formula  space group  theory  result
SnNi2Zr6  No. 71  r²SCAN  magnetic moment per formula unit 1.41 μB
Fe17K13O32  No. 82  r2SCAN+U  magnetic moment 5.00 μB per formula unit